DFT results

With r2SCAN, we obtain for rhombohedral LiMoF$_6$ (space group R$\bar{3}$) a ρ$_{calc}$ of 3.51 g/cm^3, a ΔE vs. competing phases of -30 meV/atom and an atomisation energy per atom of 4.42 eV/atom. With PBEsol, quasi-harmonic to first order, we obtain for tetragonal potassium lanthanum fluoride (space group P4/mmm) an average linear thermal expansion coefficient at 300 K (PBEsol) of 22.5 ppm/°C, a PBEsol Grüneisen parameter γ at 300 K of 1.58, a thermal pressure coefficient αK_T at 300 K (PBEsol) of 3.51 MPa/K, a PBEsol linear CTE along a at 300 K of 15.5 ppm/°C, an α$_b$ (300 K, PBEsol) of 15.5 ppm/°C and a PBEsol thermal expansion coefficient of lattice parameter c at T = 300 K of 36.5 ppm/°C. Calculations on tetragonal Cs$_3$In$_5$Ga$_4$ (space group I$\bar{4}$m2) with HSE06 yield a calculated smallest direct gap of 0.66 eV. Calculations on rhombohedral ScAsO$_3$ (space group R$\bar{3}$) with r2SCAN+rVV10 yield a total magnetic moment per atom of 0.00 μB/atom. With PBEsol, we obtain for cubic aluminum (space group Fm$\bar{3}$m) (+2% uniaxial strain along [001]) a ρ$_{calc}$ of 2.748 g/cm^3, a mean nearest-neighbour distance of 2.822 Å, a shortest center-to-vertex distance in the Al coordination polyhedron of 2.822 Å, a maximum first-shell Al–neighbour separation r$_{max}$ of 2.859 Å and a strain averaged over the two transverse directions of -0.564 %. Experimentally, unstrained Al (cubic, Fm-3m) has a density of 2.7 g/cm³ (293 K). Calculations on rhombohedral BaSrAsI (space group R3m) with r2SCAN yield an E$_{form}$ of -1.73 eV/atom. With PBE, we obtain for tetragonal manganese tetrathiomolybdate (space group I$\bar{4}$) a ρ$_{calc}$ of 2.90 g/cm^3, a ΔE vs. competing phases of 330 meV/atom and an atomisation energy per atom of 4.15 eV/atom. Calculations on trigonal Pb$_2$Al$_2$Te$_5$ (space group P$\bar{3}$m1) with rVV10 yield a mean atomic volume of 35.4 Å³/atom. With r2SCAN+rVV10, we obtain for monoclinic LaInF$_6$ (space group P2$_1$/m) a calculated smallest direct gap of 5.95 eV. With HSE03, we obtain for trigonal BaAlGeH (space group P3m1) a calculated E$_g$ (direct) of 1.579 eV. Calculations on the orthorhombic Li$_2$La$_2$Ge$_3$(001) surface (space group Cmcm) with PBE yield an E$_{vac}$ − E$_F$ of 3.58 eV. With rSCAN, we obtain for O substituting for N (site 2 of 6) in HfTi4VN6 (space group P3m1) (16.7% O) a N(E) within ~0.4 eV of E$_F$ of 0.469 states/eV per atom. With VASP (PBE+U), we obtain for Ca in 1000 nm of Ga19In17N36, doped to 3e16 cm⁻³ an E$_t$ − E$_v$ of 0.4879 eV, an open-circuit voltage V$_{oc}$ of 1.34 V and a power conversion efficiency (PCE) of 22.2 %. Calculations on tetragonal Ga$_2$PSb (space group P$\bar{4}$m2) with PBEsol (remark: without LO-TO splitting) yield a highest Γ-point phonon frequency of 321 1/cm. Calculations on orthorhombic Al(HF$_2$)F$_2$ (space group Cccm) with a symmetry test for piezoelectricity yield a maximum shear piezoelectric coefficient of 0.0 pC/N. With HSE06, we obtain for monoclinic LiCuO$_2$ (space group P2$_1$/c) a calculated smallest direct gap of 2.44 eV. Calculations on trigonal TaAlN$_2$ (space group P3m1) with MACE-MPA-0 (machine-learned potential) yield a lowest zone-centre optic mode frequency (negative when imaginary) of 158.7 1/cm. Calculations on tetragonal CaCrAs (space group P4/nmm) with r2SCAN linear response yield a Curie-Weiss temperature from linear response of -1977 K. Calculations on trigonal ZrV$_2$O$_6$F$_2$ (space group P$\bar{3}$m1) with r2SCAN yield an optical dielectric constant of 3.67. With r2SCAN, we obtain for monoclinic Tl$_2$La$_2$Ti$_3$O$_{10}$ (space group C2/m) a total magnetic moment per atom of 0.00 μB/atom. Calculations on TiRuIrAl (space group F-43m) with SCAN yield a mean atomic volume of 13.7 Å³/atom. With PBE, we obtain for tetragonal CsGaS$_2$ (space group I$\bar{4}$2d) a ρ$_{calc}$ of 3.74 g/cm^3, a ΔE vs. competing phases of 77 meV/atom and an atomisation energy per atom of 3.36 eV/atom. With rev-vdW-DF2, we obtain for triclinic AsClF6 (space group P1) an E$_{form}$ of -1.65 eV/atom. Calculations on trigonal NiAuSb$_2$ (space group P$\bar{3}$m1) with r2SCAN yield a mean atomic volume of 20.4 Å³/atom. Calculations on MoAl2 (space group P4/mmm) with r2SCAN yield a phonon contribution to the basal-plane electrical resistivity at 300 K of 16.57 μΩ·cm, a ρ$_c$ (phonon-limited, 300 K) of 23.42 μΩ·cm, an electron-phonon mass enhancement parameter λ of 0.276 and a mean free path of electrons at 300 K of 9.477 nm. Experiment gives MoAl2 (phase not stated) a resistivity of 241 μΩ cm (293 K). With r2SCAN, we obtain for trigonal CsLi$_3$Cd$_2$Se$_4$ (space group P$\bar{3}$m1) a total magnetic moment per atom of 0.00 μB/atom. Calculations on tetragonal CrMoO$_4$ (space group I4$_1$md) with r2SCAN yield a calculated smallest direct gap of 0.74 eV. Calculations on rhombohedral Mg$_5$SnTe$_3$ (space group R3m) with HSE06 yield a calculated energy band gap of 1.20 eV. Calculations on orthorhombic Ba$_2$Y$_2$Mn$_4$O$_{11}$ (space group Cmmm) with PBEsol+DMFT at 600 K yield a smaller of the magnetic-ion shares of the valence and conduction band edge states in DMFT, taken as 0 when no gap exists or a wide band sets it of 66 % and an average long-lived magnetic moment of the Mn atoms from DMFT of 3.8 μ_B. With PBEsol, we obtain for cubic rhodium (space group Fm$\bar{3}$m) a ν$_H$ of 0.248, a polycrystalline longitudinal elastic wave velocity v$_l$ of 6.514 km/s, a v$_t$ (polycrystal) of 3.771 km/s and a θ$_D$ from elastic constants of 523.4 K. In the lab, it shows a Poisson's ratio of 0.27, a longitudinal speed of sound of 6 km/s, a transverse speed of sound of 3.47 km/s and a Debye temperature of 478 K (calorimetric, low-temperature limit). With the free ion's multiplets, we obtain for orthorhombic YbCoC$_2$ (space group Amm2) a 300 K effective moment of the f-block ion in the free-ion limit of 4.5 μ_B. Calculations on Rb2AuTl (space group Cmcm) with HSE06 yield a calculated energy band gap of 0.00 eV.